{"formula": "SiSe2", "sg": "Pa-3", "xc": "PET-OMAD-S (machine-learned potential)", "unit cell volume (12 atoms) [Å³]": 229.5}
{"formula": "tetragonal In2PtPdZr2Mg2", "sg": "P-4m2, no. 115", "xc": "SevenNet-l3i5 (machine-learned potential)", "unit cell volume [Å³]": 157.9, "number of atoms in the cell": 8}
{"formula": "trigonal W5TaN6", "sg": "P3m1, no. 156", "xc": "GGA-PBE", "unit cell volume [Å³]": 144.8, "number of atoms in the cell": 12}
{"formula": "MnTiSb2", "sg": "P-3m1", "xc": "HSE06", "unit cell volume [Å³]": 88.96, "number of atoms in the cell": 4}